First-principles data

Y2MgIn9 (P4/mmm) | r2SCAN | avg. Bader charge (Y): 1.47 e | avg. Bader charge (Mg): 1.50 e | avg. Bader charge (In): -0.49 e